DFT results

crystal  space group  theory  remark  result
AgAu₃O₄  P1̄  PBEsol  doubtful: it relaxed to a cell whose proportions differ from the given one's by over 8%  volume of the unit cell 249.0 Å³; number of atoms in the cell 16
Ca₂TiGeN₄  I4̄  vdW-DF-C09  -  cell volume V 218.0 Å³; number of atoms in the cell 16
AuCuGa2O4  P-6m2  MACE-MPA-0 (machine-learned potential)  -  unit cell volume (8 atoms) 96.63 Å³
InTe₂  P3̄m1  r2SCAN  -  cell volume V 91.20 Å³; number of atoms in the cell 3
CsBaNiGa  Cmcm  r2SCAN  -  unit cell volume (Z = 4) 710.9 Å³; volume per atom 44.43 Å³
ZrTa₃WC₅  Cm  PBEsol  -  unit-cell volume (20 atoms) 222.1 Å³
AgSbO2  R-3m  HSE06  -  cell volume (hexagonal axes, 12 atoms) 190.1 Å³; volume per atom 15.84 Å³
Hf₃TiN₄  P6̄m2  r2SCAN  -  unit cell volume 88.95 Å³; number of formula units Z 1
PdAsPO₆  P312  r2SCAN  -  volume of the conventional unit cell (Z = 1) 89.46 Å³; volume per atom 9.940 Å³
Cu₄InSn₂Sb  I4/mmm  r2SCAN  -  conventional cell volume 312.6 Å³; number of atoms in the cell 16
MnCo  P4/nmm  r2SCAN  -  cell volume V (Z = 2) 49.20 Å³; volume per atom 12.30 Å³
Ag₂CdSiSSe₃  Cm  PBEsol  -  volume of the conventional unit cell 384.3 Å³; number of formula units Z 2
Li3MoO3Cl3  R3  r2SCAN  -  cell volume V (hexagonal axes, 30 atoms) 443.2 Å³
GaAl₂Sb₃  P3m1  SCAN+rVV10  -  unit cell volume 173.7 Å³; number of formula units Z 1
Y2Fe2CGe2  C2/m  PBEsol  -  conventional cell volume (Z = 2) 219.1 Å³
PbSi₃C₃Sn  Pm  PET-OMAD-S (machine-learned potential)  -  unit cell volume 244.9 Å³; number of formula units Z 2
KNa2PO4  I-42m  PET-OMAD-S (machine-learned potential)  -  cell volume (16 atoms) 224.3 Å³
HfGeSi₂O₈  I4̄m2  MACE-MPA-0 (machine-learned potential)  -  cell volume V 246.0 Å³; number of atoms in the cell 24
NaCl-type MoN  -  PBE  -  cell volume V (8 atoms) 81.65 Å³
Sn₅SiAs₆  Cm  rVV10  -  unit cell volume (24 atoms) 680.3 Å³
NiAl₅  I4/mcm  TM  -  unit cell volume 365.4 Å³; number of atoms in the cell 24; volume per atom 15.22 Å³
Zn₃In₃As₂PTe₃  Cm  vdW-DF2  -  unit cell volume 762.0 Å³; number of atoms in the cell 24
Sc₅In₃  P4/mmm  MACE-MPA-0 (machine-learned potential)  -  volume of the unit cell 188.0 Å³; number of atoms in the cell 8; volume per atom 23.50 Å³
K₂SnTaO₆  Fm3̄m  LDA  -  unit-cell volume 512.9 Å³; number of formula units Z 4
FeCo₃Pd  P1̄  MACE-MPA-0 (machine-learned potential)  -  cell volume 244.4 Å³; number of formula units Z 4; volume per atom 12.22 Å³
Mn₃ZnN  Pm3̄m  PBEsol  -  unit cell volume 51.76 Å³; number of formula units Z 1
GeScSbS₄  R3m  LDA  -  conventional cell volume (hexagonal axes, Z = 3) 431.1 Å³; volume per atom 20.53 Å³
Sr2TiNbO6  I4/m  PBE  -  unit cell volume (20 atoms) 255.9 Å³
C15 ZrZn₂  Fd3̄m  vdW-DF3-opt2  -  unit cell volume (24 atoms) 394.6 Å³
orthorhombic K₃SbS₄  -  AM05  -  unit cell volume 961.3 Å³; number of formula units Z 4; volume per atom 30.04 Å³
Ag₂Se  P2₁/c  PET-OMat-S (machine-learned potential)  -  unit-cell volume (12 atoms) 261.8 Å³
FePt₃  I4/mmm  MEAM (force field)  -  conventional cell volume (Z = 2) 113.8 Å³; volume per atom 14.22 Å³